First-principles data

| crystal | space group | method | result |
|---|---|---|---|
| monoclinic TeS<sub>2</sub> | C2, No. 5 | r2SCAN | refractive index for light polarized at θ = 87° from z and φ = 180° from x 2.530; n (E ∥ b) 2.944; refractive index for light polarized at θ = 3° from z and φ = 0° from x 3.436 |
| BiB2O4(OH) | P31 | r2SCAN | refractive index n<sub>⊥</sub> for polarisation normal to c 1.980; refractive index for light polarized along the c axis 1.983 |